Computed values

Task: estimate the DFT-r2SCAN result for a (110)-oriented Cd<sub>31</sub>GeSe<sub>24</sub>S<sub>8</sub> surface in Cm.
Answer: surface energy 0.31 J/m2

Q: What does DFT-r2SCAN give for a (110)-oriented Ni<sub>4</sub>ScMg<sub>3</sub> surface in P4/mmm (6.5 Å film)?
A: The surface energy is 1.43 J/m2.

Q: What does DFT-r2SCAN give for a (114)-oriented ZnNi<sub>12</sub>Cr<sub>3</sub> surface in P4/mmm?
A: The surface energy is 2.21 J/m2.

Task: estimate the DFT-r2SCAN result for a (10-12)-oriented GaMn<sub>12</sub>Sc<sub>2</sub>Ge<sub>11</sub> surface in P-6m2.
Answer: surface energy 1.45 J/m2